Computed values

Crystal  Symmetry  Functional  Result
Rb$_{2}$TeI$_{2}$Cl$_{4}$  C2/m  r²SCAN, of the electrons alone, at long wavelengths  optical anisotropy Δn 0.390; index of refraction 1.979
thallium(I) orthosilicate  I4$_{1}$/a  G0W0 with spin-orbit coupling  calculated energy band gap 3.75 eV